DFT results

When PtCoNi (P3m1) is calculated with PBEsol+SOC (remark: another spin order may be lower), the total spin moment is 2.75 μB per formula unit.
We ran r2SCAN meta-GGA on monoclinic Ca2VWO6 (P2_1/c, no. 14) and found that its total magnetic moment is 0.00 μB/formula unit.